formula & symmetry & theory & spin moment of iridium [μB] \\
\hline
IrZr & Pm-3m, #221 & HSEsol & 0.33 \\